Computed values

LDA run on BaSrPtSi [R3m], on the lattice of BaSrPtGe finished: density of states within about 0.2 eV of the Fermi energy = 0.669 states/eV per atom, avg. Fermi velocity vF = 2.596 10⁵ m/s
LDA run on TaPt [Cmcm], +3% biaxial strain in the (010) plane finished: density of states within about 0.2 eV of the Fermi energy = 0.831 states/eV per atom, avg. Fermi velocity vF = 3.268 10⁵ m/s, E_strain = 33.88 meV atom⁻¹, average in-plane normal stress (+ tensile, − compressive) = 10.86 GPa